DFT results

magnesium gold germanide Mg₂AuGe (space group No. 59) / r2SCAN / energy above hull 117 meV/atom / cohesive energy 3.00 eV/atom / states at Fermi level 0.25 per eV per atom / unenhanced Sommerfeld coefficient 2.32 mJ/(mol K²) / density 7.34 g/cm³ / formation energy with spin-orbit coupling -0.324 eV/atom
Sr-Mg-Ag-Ga compound SrMg₂Ag₂Ga₂ (space group No. 166) / r2SCAN / energy above hull 102 meV/atom / cohesive energy 2.65 eV/atom / states at Fermi level 0.60 per eV per atom / unenhanced Sommerfeld coefficient 9.80 mJ/(mol K²) / density 5.24 g/cm³
molybdenum manganese silicide Mo₄MnSi₃ (space group No. 140) / r2SCAN / energy above hull 0.0 meV/atom / cohesive energy 5.38 eV/atom / states at Fermi level 0.42 per eV per atom / unenhanced Sommerfeld coefficient 7.92 mJ/(mol K²) / density 7.86 g/cm³
Ta-Ni-Cu compound TaNi₆Cu (space group No. 187) / r2SCAN / energy above hull 70 meV/atom / cohesive energy 5.07 eV/atom / states at Fermi level 0.67 per eV per atom / unenhanced Sommerfeld coefficient 12.56 mJ/(mol K²) / density 10.9 g/cm³ / formation energy with spin-orbit coupling -0.103 eV/atom
MoGeSi (space group No. 129) / r2SCAN / energy above hull 0.0 meV/atom / cohesive energy 5.04 eV/atom / states at Fermi level 0.12 per eV per atom / unenhanced Sommerfeld coefficient 0.81 mJ/(mol K²) / density 7.26 g/cm³
Hf₈C₄N₃ (space group No. 12) / r2SCAN / energy above hull 0.0 meV/atom / cohesive energy 7.80 eV/atom / states at Fermi level 0.21 per eV per atom / unenhanced Sommerfeld coefficient 7.5 mJ/(mol K²) / density 13.05 g/cm³ / formation energy with spin-orbit coupling -1.414 eV/atom
Ba-Sr-Ca compound Ba₄Sr₃Ca₂ (space group No. 12) / r2SCAN / energy above hull 12 meV/atom / cohesive energy 1.97 eV/atom / states at Fermi level 0.61 per eV per atom / unenhanced Sommerfeld coefficient 13.05 mJ/(mol K²) / density 2.85 g/cm³
K₈B₃O₈ (space group No. 12) / r2SCAN / energy above hull 83 meV/atom / cohesive energy 4.52 eV/atom / states at Fermi level 0.07 per eV per atom / unenhanced Sommerfeld coefficient 3.0 mJ/(mol K²) / density 2.18 g/cm³
scandium iridium boride ScIrB₄ (space group No. 55) / r2SCAN / energy above hull 15 meV/atom / cohesive energy 6.61 eV/atom / states at Fermi level 0.22 per eV per atom / unenhanced Sommerfeld coefficient 3.06 mJ/(mol K²) / density 8.12 g/cm³ / formation energy with spin-orbit coupling -0.625 eV/atom
Mg-Ga compound MgGa₅ (space group No. 189) / r2SCAN / energy above hull 148 meV/atom / cohesive energy 2.58 eV/atom / states at Fermi level 0.37 per eV per atom / unenhanced Sommerfeld coefficient 5.28 mJ/(mol K²) / density 5.67 g/cm³
Cu₃SeS₂ (space group No. 63) / r2SCAN / energy above hull 68 meV/atom / cohesive energy 3.55 eV/atom / states at Fermi level 0.28 per eV per atom / unenhanced Sommerfeld coefficient 3.96 mJ/(mol K²) / density 5.14 g/cm³
yttrium rhenium silicide Y₂Re₃Si₅ (space group No. 128) / r2SCAN / energy above hull 0.0 meV/atom / cohesive energy 6.05 eV/atom / states at Fermi level 0.35 per eV per atom / unenhanced Sommerfeld coefficient 8.2 mJ/(mol K²) / density 8.80 g/cm³ / formation energy with spin-orbit coupling -0.609 eV/atom